Computed values

## AlCaBS4 (Ama2, no. 40)
DFT (r2SCAN) results
cell volume (28 atoms): 557.5 Å³
volume per atom: 19.91 Å³